BaW16O42(P2O7)2 (C2/m) by r²SCAN+U -> hull distance 5 meV/atom, density of states at the Fermi energy 0.11 per eV per atom, γ_band 19.2 mJ/(mol K²), calculated density 6.47 g/cm^3, DOS at the Fermi level (SOC included) 0.11 per eV per atom
Sr2Cu2In3 (C2/m) by r²SCAN -> hull distance 115 meV/atom, cohesive energy E_c 2.97 eV per atom, density of states at the Fermi energy 0.44 per eV per atom, γ_band 7.21 mJ/(mol K²), calculated density 6.18 g/cm^3